Computed values

Calculations on Cs2Nb2TeSSe4 (space group No. 1) with PET-MAD-S 1.6 (machine-learned potential) yield a lowest optical phonon frequency at Γ (imaginary shown as negative) of 35.63 cm⁻¹.

With PET-OMat-S+D3(BJ) (machine-learned potential), we obtain for zirconium trisulfide (space group No. 11) (+3% [010] uniaxial strain) a lowest optical phonon frequency at Γ (imaginary shown as negative) of 74.92 cm⁻¹.

With hybrid DFT (HSE06), we obtain for La3CoSn (space group No. 221) (+1.6% biaxial strain in (111), no Poisson relaxation) a lowest optical phonon frequency at Γ (imaginary shown as negative) of 65.35 cm⁻¹.

With PET-MAD-S 1.6 (machine-learned potential), we obtain for Mo2CuGa (space group No. 47) a lowest optical phonon frequency at Γ (imaginary shown as negative) of 49.91 cm⁻¹.